triclinic BaCuP<sub>2</sub>O<sub>7</sub> [P-1] by r2SCAN+U -> mean Cu spin magnetic moment including the spin polarization it induces 1 Bohr magnetons
MnH₂P₂O₇ [C2/c] by r2SCAN+U -> mean Mn spin magnetic moment including the spin polarization it induces 5 Bohr magnetons
Ca2Mn2O5 [Pbam] by r²SCAN -> mean Mn spin magnetic moment including the spin polarization it induces 3.84 Bohr magnetons
rhombohedral thallium molybdenum chloride (TlMoCl<sub>6</sub>) [R-3m] by r2SCAN+U+rVV10 -> mean Mo spin magnetic moment including the spin polarization it induces 1 Bohr magnetons
Cs2KNiF6 [I4/mmm] by r2SCAN+U -> mean Ni spin magnetic moment including the spin polarization it induces 1 Bohr magnetons
Ba₃CeFe₂O₈ [P3̄m1] by r2SCAN+U -> mean Fe spin magnetic moment including the spin polarization it induces 5 Bohr magnetons
orthorhombic intermetallic V<sub>3</sub>Cr<sub>3</sub>Mn<sub>2</sub> [Pmmm] by r²SCAN -> mean Mn spin magnetic moment including the spin polarization it induces 2.51 Bohr magnetons
trigonal intermetallic LaYCo<sub>2</sub>Ga<sub>2</sub> [P-3m1] by r²SCAN (remark: The state that began with all its spins parallel has lost its moments, and lies 76 meV per spin above this order in r2SCAN, which is far more than parallel spins do in the model. So its spins don't follow the model, and none of these values can be relied on) -> mean Co spin magnetic moment including the spin polarization it induces 1.21 Bohr magnetons